First-principles data

compound & symmetry & system & functional & remark & result \\
\hline
monoclinic HfO$_2$ & - & Si$_{\mathrm{Hf}}$-Si$_{\mathrm{Hf}}$ pair & PBE0 & - & ε(0/+) − E$_v$ 1.31 eV; ε(2−/0) − E$_v$ 5.19 eV \\
ZnSnP$_{14}$ & No. 62 & V$_{\mathrm{P}}$ center, crystallographic site 8d, x/a = 0.14, y/b = 0.05, z/c = 0.12 & HSE06 & further charges may be stable & ε(−/+) − E$_v$ 1.07 eV; E$_c$ − ε(−/+) 0.82 eV \\